formula	space group	theory	result
V2Co3Zn	P4/mmm	r2SCAN + spin-orbit coupling	V orbital moment for magnetization along the c axis 0.007 μB; V orbital moment for magnetization along the a axis 0.005 μB
trigonal Sr3MnHf2O9	P-3m1	r2SCAN + spin-orbit coupling	Mn orbital moment for magnetization along the a axis -0.023 μB
MnReF6	R-3	r2SCAN + spin-orbit coupling	Mn orbital moment for magnetization along the c axis 0.006 μB; F orbital moment for magnetization along the c axis 0.007 μB; Mn orbital moment for magnetization along the a axis 0.005 μB; Re orbital moment for magnetization along the a axis -0.221 μB; F orbital moment for magnetization along the a axis 0.007 μB
NaCr(CO3)2	R-3	r2SCAN + spin-orbit coupling	Cr orbital moment for magnetization along the c axis -0.026 μB; Cr orbital moment for magnetization along the a axis -0.026 μB